First-principles data

Nb7Bi (Im-3m, cubic) was studied in r2SCAN, where its cell volume V (16 atoms) equals 299.0 Å³.
K2EuGeSe5 (P2_1/c, monoclinic) was studied in revPBE+D3, where its cell volume V equals 1002 Å³, its number of atoms in the cell equals 36 and its volume per atom equals 27.84 Å³.
Within PBE, Mn7CrP2As4 (Cm, monoclinic) is found to have a cell volume V (28 atoms) of 378.0 Å³.
Within r2SCAN, MgSc3Co2 (P4/mmm, tetragonal) is found to have a cell volume V of 110.3 Å³, a number of atoms in the cell of 6 and a volume per atom of 18.38 Å³.
Within PBE+D3(BJ), HfTiSSe3 (Pm, monoclinic) is found to have a cell volume V of 261.3 Å³, a number of formula units Z of 2 and a volume per atom of 21.78 Å³.
SrB6 (Pm-3m, cubic) was studied in MS2, where its cell volume V equals 72.80 Å³, its number of atoms in the cell equals 7 and its volume per atom equals 10.40 Å³.
Within PBE, CuPt-ordered Ga2AsSb (R3m, rhombohedral) is found to have a cell volume V (hexagonal axes) of 329.6 Å³ and a number of formula units Z of 3.
Cu3Au-type NbIr3 was studied in PBE, where its cell volume V (4 atoms) equals 60.26 Å³.